1. Cs2Al2As2O7 (Imm2), (110) surface, ending in half a plane of CsO2 over As, from the bulk band edges: DFT-r2SCAN surface EA 1.63 eV
2. RbFeTeO$_6$ (P312): r2SCAN+U V$_{zz}$(Rb) -7.18 ×10²¹ V/m², asymmetry parameter η of the Rb EFG tensor 0.00, Rb NQCC (absolute value) 23.2 MHz, highest ν$_{NQR}$(Rb) 11.6 MHz, V$_{zz}$(Fe) 1.14 ×10²¹ V/m², asymmetry parameter η of the Fe EFG tensor 0.00